Computed values

PBEsol gives Y4Sb3S (space group Pmm2) (biaxially strained by +1.5% in the (100) plane, cell otherwise fixed) a density of states within about 0.2 eV of the Fermi level of 0.371 states/eV per atom, an energy relative to the unstrained cell of 6.133 meV/atom and a mean in-plane stress, positive in tension of 2.357 GPa.
LDA (VWN) predicts that a nanosheet of GeSb2Se4 (remark: doubtful: the gap is so narrow that the bands may be crossed or inverted) has a calculated band gap of 0.0 eV.
r2SCAN predicts that sodium replacing zirconium in Zr2V3Cr (space group R-3m) (substituted fraction x = 1/8) has a substitution energy of 3.6 eV.
HSE06 gives marcasite LiO2 (space group Pnnm) a calculated least direct gap of 2.38 eV.
r2SCAN predicts that Ta4NiH5 (space group F222) has a shear modulus of 49 GPa and a Young's modulus of 136 GPa.
B3LYP gives antifluorite Na2S (space group Fm-3m) an isotropic shear modulus of 19.3 GPa, an isotropic Young's modulus of 47.4 GPa, an isotropic Poisson's ratio of 0.228, an elastic constant C11 of 56.3 GPa, an elastic constant C12 of 15.5 GPa and an elastic constant C13 of 15.5 GPa. Measurements on it find a C11 of 81.4 GPa (antifluorite) and a C12 of 33.4 GPa (antifluorite).
MACE-MPA-0 (machine-learned potential) predicts that TaTiN (space group P31m) has a lowest optical phonon at the zone centre (negative if imaginary) of 104.2 cm⁻¹.
r2SCAN gives Sc3PdSn3 (space group C2/m) a wavelength (dip in reflectance) of 400 nm and a reflectance (dip in reflectance) of 42 %.
r2SCAN gives the (110) surface of LiSiB (space group F-43m) a work function of 3.6 eV.
r2SCAN shifted to the HSE06 gap gives BaSrZn2O2Te2 (space group P3m1) a refractive index at 589 nm (across c) of 2.57 and a refractive index at 589 nm (along c) of 2.28.
SCAN predicts that Zr2VAu (space group P4/mmm) has a density of states within about 0.2 eV of the Fermi level of 1.103 states/eV per atom and a mean Fermi velocity of 3.219 10⁵ m/s.
rVV10 gives Sn2BiNbO6 (space group R3) a lowest optical phonon at the zone centre (negative if imaginary) of 55.03 cm⁻¹.
r2SCAN+U+rVV10 predicts that the (10-14) surface of molysite (FeCl3) (space group R-3) (ending in FeCl2 over Cl, from the bulk band edges) has a surface ionization energy of 8.5 eV.
PBEsol gives SrCu2GeSi (space group I4mm) a lowest optical phonon at the zone centre (negative if imaginary) of 74.36 cm⁻¹, a resistivity from phonons at 300 K (in the basal plane) of 12.34 μΩ cm, a resistivity from phonons at 300 K (along c) of 7.284 μΩ cm, an electron-phonon coupling constant λ of 0.292 and an electrons' mean free path at 300 K of 12.78 nm.
r2SCAN gives YCu2Al3 (space group P6/mmm) a resistivity from phonons at 300 K (in the basal plane) of 14.66 μΩ cm, a resistivity from phonons at 300 K (along c) of 13.96 μΩ cm, an electron-phonon coupling constant λ of 0.269 and an electrons' mean free path at 300 K of 14.14 nm.
r2SCAN gives La3FeBi (space group R3m) (+1% biaxial strain in the (0001) plane) a lowest optical phonon at the zone centre (negative if imaginary) of -66.37 cm⁻¹.